Computed values

Q: What does r²SCAN with HSE06 band edges give for C on Ga's site in OsGa3 (space group P42/mnm) (site 4c at 0 0.5 0, in the growth that favours it most)?
A: The defect formation energy ΔH_D,q (q = +1, E_F = E_V) is 2.07 eV and the defect formation energy ΔH_D,q (q = 0, E_F = E_V) is 3.21 eV.

Q: What does r²SCAN with the gap of HSE06, with independent particles give for ScVIr2Sb2 (space group I-42d)?
A: The k_film(365 nm) is 2.55 and the film n at 365 nm is 3.86.